Crystal; Symmetry; Functional; Remark; Magnetic moment per formula unit [μB]
magnesium thioindate (MgIn2S4); C2/m, no. 12; r²SCAN+rVV10; -; 0.00
Sr8Cu4Mn3O20; P4/mmm; r²SCAN+rVV10; the magnetic order is undecided; 13.06
EuYAl4; F-43m; DFT (r2SCAN); -; 0.00
SiNH; P2_13, no. 198; DFT (r2SCAN); -; 0.00
zinc(II) sulfate (ZnSO4); I-4, no. 82; DFT (PBE); -; 0.00
MnLa2C2 (manganese lanthanum carbide); I4/mmm, no. 139; AM05; another spin order may be lower; 1.47
BaSrCoNiO5; Pmmm, no. 47; DFT (PBEsol); another spin order may be lower; 4.35
TiCo4Ge3; I4/mmm; mBEEF; another spin order may be lower; 3.73
Ni5Nb(PO4)6; R3, no. 146; r²SCAN+U; -; 0.00
FeTi3S6; P-31c; DFT (r2SCAN); -; 0.00
Zr2O3S; P4/nmm; r²SCAN+rVV10; -; 0.00
Ca3Au4; Pmma; DFT (PBE); -; 0.00
LiMnVO4; Cmcm; hybrid DFT (HSE06); -; 0.00
Sc3Mn2Pd intermetallic; P4/mmm, no. 123; DFT (PBEsol); another spin order may be lower; 3.28
TiTaO4; P2/c; DFT (PBEsol); -; 0.98
double perovskite Sr2CrNbO6; -; r²SCAN+U; -; 0.00